- wurtsalt ZnZrN2 in P3m1: r²SCAN cell volume V 49.25 Å³, number of atoms in the cell 4
- ZnPt2Ru in P4/mmm, #123: SCAN cell volume V 55.90 Å³, number of formula units Z 1
- beryllium oxide in P42/mnm, #136: Tersoff (force field) cell volume (8 atoms) 63.46 Å³, volume per atom 7.933 Å³
- strontium pyroniobate in C2/m, #12: MACE-MPA-0 (machine-learned potential) volume of the unit cell (Z = 2) 408.7 Å³